Simulation summary

Q: What does r2SCAN+rVV10 and r2SCAN give for cubic Na3SbSe4?
A: The αe is 2.16, the electron polaron binding energy Ep is 42 meV, the electron polaron mass is 0.82 m0, the hole Fröhlich coupling constant is 2.88, the binding energy of the hole polaron is 56 meV and the effective mass of the hole polaron is 2.2 m0.

Q: What does r²SCAN give for LiSr3SbO6 in R-3c?
A: The αe is 2.26, the electron polaron binding energy Ep is 136 meV, the electron polaron mass is 0.66 m0, the hole Fröhlich coupling constant is 5.42, the binding energy of the hole polaron is 341 meV and the effective longitudinal optical phonon frequency is 58 meV.

Task: estimate the r2SCAN+rVV10 and r2SCAN result for MgAl2S4 in R-3m.
Answer: αe 1.19, electron polaron binding energy Ep 59 meV, electron polaron mass 0.64 m0 and effective longitudinal optical phonon frequency 48 meV

Q: What does r²SCAN give for MgH4C4O6 in No. 23?
A: The αe is 4.43, the electron polaron binding energy Ep is 302 meV, the electron polaron mass is 9.8 m0, the hole Fröhlich coupling constant is 4.74, the binding energy of the hole polaron is 323 meV and the effective mass of the hole polaron is 12 m0.